Calculated properties

Zn2Al2S5 [I-4m2]; r²SCAN; magnetic moment per formula unit: 0.00 μB
PtAgBi₂ [No. 164]; r²SCAN; magnetic moment per formula unit: 0.00 μB
CaSmGa₂Al₂ [No. 44]; r²SCAN (remark: 4f moments left out); magnetic moment per formula unit: 0.00 μB
W₂MoO₇ [No. 1]; r2SCAN+U+rVV10; magnetic moment per formula unit: 0.00 μB
YAlC₄ [No. 141]; r²SCAN; magnetic moment per formula unit: 0.00 μB
GaSi3N5 [P21]; r²SCAN; magnetic moment per formula unit: 0.00 μB
Ta₂MnFeRu₄ [No. 139]; HSE12s (remark: another spin order may be lower); magnetic moment per formula unit: 9.21 μB
Sr₂LaGaO₅ [No. 46]; HSE; magnetic moment per formula unit: 0.00 μB